## SrHo2CuO5 [Pnma]
r2SCAN results
formation energy: -3.03 eV per atom

## rutile SnO2 [P42/mnm], vacancy of O next to interstitial H
HSE06 results
binding energy E$_b$ (energy cost of separating the pair) for Fermi energy at the valence band edge: -0.60 eV
binding energy E$_b$ (energy cost of separating the pair) for Fermi energy at mid-gap: -0.60 eV